cubic trilithium bismuthide was studied in PBE, where its electron effective mass equals 0.34 m_e. β-cristobalite-type germanium(IV) oxide (I-42d, No. 122) was studied in PBEsol, where its electron effective mass equals 0.49 m_e.